formula & space group & functional & result \\
\hline
MoCoIr2 & P4/mmm & optPBE-vdW & volume of the unit cell 55.68 Å³; number of atoms in the cell 4 \\
SnGe3RuP4 & P1 & DFT-r2SCAN & volume of the unit cell (Z = 1) 171.6 Å³ \\
V₂Ta₂CN₃ & C2/m & DFT-PBEsol & volume of the unit cell 153.6 Å³; number of formula units Z 2 \\
PtCo₂Si₆ & I4/mmm & revPBE & volume of the unit cell (18 atoms) 254.8 Å³ \\
RuYPb₂O₆ & C2/m & DFT-r2SCAN & volume of the unit cell 277.8 Å³; number of formula units Z 2 \\
AlIn₂ScO₆ & C2/m & DFT-r2SCAN & volume of the unit cell 220.6 Å³; number of atoms in the cell 20; volume per atom 11.03 Å³ \\
In₈Au₂Pd₃ & Cmmm & DFT-r2SCAN & volume of the unit cell (26 atoms) 553.0 Å³ \\
In₄NAs₃ & Amm2 & DFT-HSE06 & volume of the unit cell 396.1 Å³; number of formula units Z 2 \\
Cd₂PAt & I4̄2d & DFT-r2SCAN & volume of the unit cell 532.9 Å³; number of formula units Z 4 \\
Sn₃TeSe₈ & R3̄m & r2SCAN+D3(BJ) & volume of the unit cell (hexagonal axes) 970.0 Å³; number of formula units Z 3 \\
spinel Ti₃N₄ & - & DFT-r2SCAN & volume of the unit cell 607.6 Å³; number of atoms in the cell 56 \\
SrCaSCl2 & P2/m & rVV10 & volume of the unit cell (Z = 2) 275.8 Å³; volume per atom 27.58 Å³ \\
Pb3ZrSn2O9 & Amm2 & DFT (LDA) & volume of the unit cell 407.6 Å³; number of atoms in the cell 30; volume per atom 13.59 Å³ \\
AlGaIn₂As₄ & Pm & AM05 & volume of the unit cell 204.6 Å³; number of formula units Z 1; volume per atom 25.58 Å³ \\
Mg3Hf4Zr2 & P-1 & DFT-HSE06 & volume of the unit cell (Z = 1) 207.5 Å³ \\
Zr₂Cu₂O₅ & P1̄ & DFT-r2SCAN & volume of the unit cell (Z = 2) 225.4 Å³; volume per atom 12.52 Å³ \\